Calculated properties

crystal; symmetry; case; functional; ΔE_COOH* (r2SCAN) [eV]
Au₅Ga₂; No. 15; (101̄) surface plane; r2SCAN; -0.48